Simulation summary

[HSE06] orthorhombic KTi₃NbO₉ [Pmn2₁]: computed energy band gap = 4.16 eV
[HSE06@PBE] NaCl-type potassium bromide: computed energy band gap = 5.59 eV [expt.: band gap = 7.4 eV]
[r2SCAN] orthorhombic LaPdGa₂ [Cmcm]: computed energy band gap = 0.00 eV
[HSE06] monoclinic B₄PS₃ [P2/m]: computed energy band gap = 2.84 eV